## Pa2NHSe2 in Ibam
r²SCAN results
Fermi-level DOS including spin-orbit effects: 0.53 per eV per atom

## Na3CePa2Se6 in C2/m
r2SCAN+rVV10 results
Fermi-level DOS including spin-orbit effects: 0.38 per eV per atom

## Y3Rh3InSn2 in Amm2
r²SCAN results
Fermi-level DOS including spin-orbit effects: 0.73 per eV per atom

## Ta2NbSe4S2 in P3m1
r2SCAN+rVV10 results
Fermi-level DOS including spin-orbit effects: 0.51 per eV per atom

## La2Ni4InSn3 in P-4m2
r²SCAN results
Fermi-level DOS including spin-orbit effects: 0.70 per eV per atom

## RbAgCrTe3 in P21/m
r2SCAN+rVV10 results
Fermi-level DOS including spin-orbit effects: 0.30 per eV per atom

## ordered Hg0.75Cd0.25Te in P-43m
r2SCAN+rVV10 results
Fermi-level DOS including spin-orbit effects: 0.00 per eV per atom

## NiBi4 in P4/nbm
r2SCAN+rVV10 results
Fermi-level DOS including spin-orbit effects: 0.51 per eV per atom

## BaPt4Ge in C2/m
r²SCAN results
Fermi-level DOS including spin-orbit effects: 0.33 per eV per atom

## PaI5Br in Imm2
r2SCAN+rVV10 results
Fermi-level DOS including spin-orbit effects: 0.13 per eV per atom

## BaMg2InSn in P4/nmm
r²SCAN results
Fermi-level DOS including spin-orbit effects: 0.28 per eV per atom

## LaMgSn2 in I-42m
r²SCAN results
Fermi-level DOS including spin-orbit effects: 0.16 per eV per atom

## Ba8PdPt2In in P2/m
r²SCAN results
Fermi-level DOS including spin-orbit effects: 0.53 per eV per atom

## Ga2SnBi in P21/m
r2SCAN+rVV10 results
Fermi-level DOS including spin-orbit effects: 0.45 per eV per atom

## HfTaW4 in F-43m
r²SCAN results
Fermi-level DOS including spin-orbit effects: 0.46 per eV per atom
SOC-corrected cohesive energy: 7.39 eV atom⁻¹

## MgZrRuIr in F-43m
r²SCAN results
Fermi-level DOS including spin-orbit effects: 0.61 per eV per atom
SOC-corrected cohesive energy: 5.55 eV atom⁻¹